Simulation summary

LDA run on beta-InSe in P63/mmc finished: conventional cell volume (Z = 4) = 224.2 Å³
PET-MAD-S 1.6 (machine-learned potential) run on V2CoNiSi8 in R3m finished: cell volume V (hexagonal axes, Z = 3) = 497.3 Å³, volume per atom = 13.81 Å³
r²SCAN run on Ba2PdPtH8 in C2/m finished: cell volume V (Z = 2) = 342.9 Å³
r²SCAN run on Rb2OsO2F4 in C2/m (remark: doubtful: two programs disagree under PBEsol) finished: unit cell volume (18 atoms) = 294.1 Å³